First-principles data

* rhombohedral Zn₂RbBO₃Cl₂ (R32): r²SCAN cell volume V (hexagonal axes) 586.1 Å³, number of atoms in the cell 27, volume per atom 21.71 Å³
* orthorhombic CuY₂Ge₆ (Amm2): r²SCAN cell volume V (18 atoms) 350.1 Å³
* orthorhombic Li₅NBr₂ (Immm): PET-OMAD-S (machine-learned potential) cell volume V (16 atoms) 269.4 Å³, volume per atom 16.84 Å³
* monoclinic ordered Ga₁.₅Al₀.₅O₃ (Cm): SevenNet-0 (machine-learned potential) cell volume V 211.2 Å³, number of atoms in the cell 20
* orthorhombic AlGa₂BiN₄ (Ama2): PBEsol cell volume V (32 atoms) 416.7 Å³, volume per atom 13.02 Å³
* monoclinic SnBe₂Ag₂S₅ (C2): r2SCAN+rVV10 cell volume V (Z = 4) 770.8 Å³
* orthorhombic ordered K₀.₂₅Na₀.₇₅S (Pmm2): r²SCAN cell volume V (8 atoms) 196.8 Å³
* monoclinic ordered FeAsSb₀.₇₅P₀.₂₅ (Cm): PBEsol cell volume V 387.1 Å³, number of atoms in the cell 24, volume per atom 16.13 Å³